- molybdenum dioxide (Pa-3), +3.6% [001]/[110] shear strain: DFT-r2SCAN net magnetic moment μ 0.7 Bohr magnetons per atom
- AlTi15O32 (I-4m2): DFT-r2SCAN (remark: the magnetic order is undecided) net magnetic moment μ 0.0 Bohr magnetons per atom
- SnMoO<sub>2</sub> (C2/m): r2SCAN+rVV10 net magnetic moment μ 0.0 Bohr magnetons per atom
- Li<sub>2</sub>NiSc<sub>2</sub>S<sub>5</sub> (R-3m): DFT-r2SCAN (remark: the magnetic order is undecided) net magnetic moment μ 0.1 Bohr magnetons per atom